Calculations on Ir3Ni [No. 123] with TM yield a D(E) averaged from about 0.4 eV below to about 0.4 eV above EF of 1.106 states/eV per atom. With r2SCAN+rVV10, we obtain for Ge8SiC7 [P3m1] (at 1.5 GPa) a D(E) averaged from about 0.4 eV below to about 0.4 eV above EF of 0.227 states/eV per atom. Calculations on Y2ZnAl [Immm] with DFT-LDA yield a D(E) averaged from about 0.4 eV below to about 0.4 eV above EF of 0.663 states/eV per atom. Calculations on Nb4Ru [No. 166] with LDA (VWN) yield a D(E) averaged from about 0.4 eV below to about 0.4 eV above EF of 0.697 states/eV per atom. With rev-vdW-DF2, we obtain for PtSTe [P21/m] a D(E) averaged from about 0.4 eV below to about 0.4 eV above EF of 0.337 states/eV per atom. With r2SCAN+rVV10, we obtain for the neutral strontium vacancy (V_Sr) in FeGe2RuSr [No. 119] (25-atom host supercell) a D(E) averaged from about 0.4 eV below to about 0.4 eV above EF of 0.463 states/eV per atom, a spin polarization near the Fermi level of -18.14 %, a total spin magnetic moment of the cell of 11.99 Bohr magnetons and a maximum site-projected spin moment of 2.760 Bohr magnetons. With BEEF-vdW, we obtain for SnGe [R3m] a D(E) averaged from about 0.4 eV below to about 0.4 eV above EF of 0.068 states/eV per atom. Calculations on Co9TiVW [No. 160] (-3.6% (11-20) biaxial strain) with r²SCAN yield a D(E) averaged from about 0.4 eV below to about 0.4 eV above EF of 0.888 states/eV per atom and an average in-plane normal stress (+ tensile, − compressive) of -20.58 GPa. With r2SCAN+SOC, we obtain for a neutral rhodium-on-germanium antisite defect (Rh_Ge) (5-fold site) in Ge3La2Rh4Zn [No. 115] (30-atom host supercell) a D(E) averaged from about 0.4 eV below to about 0.4 eV above EF of 0.567 states/eV per atom. Calculations on S2SeSn2Te [No. 26] with r2SCAN+D3(BJ) yield a D(E) averaged from about 0.4 eV below to about 0.4 eV above EF of 0.115 states/eV per atom and a mixing enthalpy with respect to Pmc21 SnSSe and Pmc21 SnSTe of 12.81 meV/atom. Calculations on Y6Ge3Se2S [C2/m] (+0.75% biaxial strain in the (001) plane) with r²SCAN yield a D(E) averaged from about 0.4 eV below to about 0.4 eV above EF of 0.206 states/eV per atom, a strain-induced change in total energy of 1.124 meV/atom and an average in-plane normal stress (+ tensile, − compressive) of 1.022 GPa. Calculations on BaCuO2SeSr [No. 139] (ε_biax = +1.5% in the (001) plane, all other strains zero) with optB88-vdW yield a D(E) averaged from about 0.4 eV below to about 0.4 eV above EF of 0.395 states/eV per atom. With GGA-PBEsol, we obtain for Cu5MoRhTa [No. 8] (SL with (m, n) = (2, 2)) a D(E) averaged from about 0.4 eV below to about 0.4 eV above EF of 0.784 states/eV per atom. With r2SCAN+rVV10, we obtain for BaCuO2 [No. 65] a D(E) averaged from about 0.4 eV below to about 0.4 eV above EF of 0.201 states/eV per atom. Calculations on GeSi3Ti4 [No. 8] with DFT-LDA yield a D(E) averaged from about 0.4 eV below to about 0.4 eV above EF of 0.446 states/eV per atom and a mixing enthalpy with respect to Cmcm TiSi and Cmcm TiGe of 6.448 meV/atom. Calculations on AsCNbTi [No. 186] with GGA-PBEsol yield a D(E) averaged from about 0.4 eV below to about 0.4 eV above EF of 0.323 states/eV per atom. With r2SCAN+rVV10, we obtain for Ga5B3N7As [P3m1] a D(E) averaged from about 0.4 eV below to about 0.4 eV above EF of 0.074 states/eV per atom. Calculations on a tin-for-antimony substitution (Sn_Sb) (4-fold site) in InIr4Sb3Sr2 [No. 21] (1 out of 9) with HSE yield a D(E) averaged from about 0.4 eV below to about 0.4 eV above EF of 0.427 states/eV per atom. With r²SCAN, we obtain for HfV2Ta6C6 [Immm] (-2.4% biaxial strain in the (010) plane) (remark: doubtful: the average over energy may be far from the value at the Fermi level itself, and can even change the other way) a D(E) averaged from about 0.4 eV below to about 0.4 eV above EF of 0.428 states/eV per atom. With SCAN+rVV10, we obtain for Pt2Ta3V3 [No. 155] a D(E) averaged from about 0.4 eV below to about 0.4 eV above EF of 1.050 states/eV per atom. With r2SCAN+rVV10+SOC, we obtain for AlFr2Sb2 [No. 15] (remark: doubtful: the average over energy may be far from the value at the Fermi level itself, and can even change the other way) a D(E) averaged from about 0.4 eV below to about 0.4 eV above EF of 0.691 states/eV per atom. Calculations on O4TiV [No. 20] with r²SCAN yield a D(E) averaged from about 0.4 eV below to about 0.4 eV above EF of 0.207 states/eV per atom, a spin polarization near the Fermi level of 99.47 % and a maximum site-projected spin moment of 0.878 Bohr magnetons. With AM05, we obtain for a neutral silicon-on-copper antisite defect (Si_Cu) in CuLa2Si2Zn [No. 187] (24-atom host supercell) a D(E) averaged from about 0.4 eV below to about 0.4 eV above EF of 0.580 states/eV per atom. Calculations on In4Mo2Sc [No. 139] with WC yield a D(E) averaged from about 0.4 eV below to about 0.4 eV above EF of 0.615 states/eV per atom.